Computed values

We ran vdW-DF3-opt2 on KEuPSe$_4$ (space group P2$_1$/m, no. 11) and found that its total spin moment is 6.91 μB per formula unit. When La$_3$ScO$_6$ (space group R$\bar{3}$, no. 148) is calculated with hybrid DFT (HSE06), the total magnetic moment is 0.00 μB/formula unit. We ran DFT (r2SCAN) on NbRh3 (space group Pm-3m) and found that its net moment per formula unit is 0.00 μB. When MnLi$_3$Zn$_4$ (space group P4/mmm, no. 123) is calculated with TPSS (remark: another spin order may be lower), the total spin moment is 2.84 μB per formula unit. We ran DFT-PBE on CsKFe$_4$As$_4$ (space group Cmmm, no. 65) (remark: another spin order may be lower) and found that its total spin moment is 3.09 μB/formula unit. When Li$_2$BaSe$_2$ (space group P$\bar{3}$m1, no. 164) is calculated with DFT (r2SCAN), the magnetic moment per formula unit is 0.00 μB. When ScGaBr$_6$ (space group P312, no. 149) is calculated with r2SCAN+D4, the net magnetic moment is 0.00 μB per formula unit. When Ca$_2$ZrS$_4$ (space group Imma, no. 74) is calculated with DFT (r2SCAN), the total magnetic moment is 0.00 μB per formula unit. When Rh$_2$Pb$_3$ (space group R$\bar{3}$c, no. 167) is calculated with DFT (r2SCAN), the total magnetic moment is 0.00 μB/formula unit. We ran DFT (r2SCAN) on Nb$_2$Mn$_3$Al (space group P4/mmm, no. 123) (remark: another spin order may be lower) and found that its total magnetic moment is 5.69 μB per formula unit. When RbHfAsS (space group Pmmn) is calculated with DFT (r2SCAN), the total spin moment is 0.00 μB per formula unit. We ran DFT (r2SCAN) on BiSc(BO3)2 (space group R-3) and found that its magnetic moment per formula unit is 0.00 μB. When Mn4Co3GaC (space group I4mm) is calculated with DFT (r2SCAN), the total spin moment is 17.46 μB per formula unit. When FeCo$_5$Pd (space group R3m, no. 160) is calculated with DFT-PBEsol (remark: another spin order may be lower), the total spin moment per formula unit is 11.11 μB. When Na$_2$Ga$_2$Ge (space group Cmcm, no. 63) is calculated with DFT (r2SCAN), the magnetic moment is 0.00 μB per formula unit. We ran DFT (r2SCAN) on ThMg16Al12 (space group I-43m) and found that its net moment per formula unit is 0.00 μB. We ran r2SCANh on YMgInCl6 (space group P312) and found that its total magnetic moment per formula unit is 0.00 μB. We ran DFT (r2SCAN) on Mg$_2$PtO$_4$ (space group Imma, no. 74) and found that its magnetic moment is 0.00 μB per formula unit. We ran r2SCAN+rVV10 on FeTlAs (space group Pmm2, no. 25) and found that its total magnetic moment is 0.00 μB per formula unit. We ran DFT (r2SCAN) on BaIr$_3$Ga$_2$ (space group P6/mmm, no. 191) and found that its total spin moment is 0.00 μB/formula unit. We ran DFT (r2SCAN) on Mo$_2$TcSi (space group P4$_2$/mmc, no. 131) and found that its net magnetic moment is 0.00 μB per formula unit. We ran r2SCAN+rVV10 on YbLu$_2$Te$_4$ (space group C2/m, no. 12) and found that its total magnetic moment is 0.00 μB per formula unit. We ran DFT (r2SCAN) on CrCo3Ni4 (space group I4/mmm) and found that its magnetic moment is 9.45 μB/formula unit. When LaMn$_4$C (space group Amm2, no. 38) is calculated with DFT-PBE, the net moment per formula unit is 0.00 μB.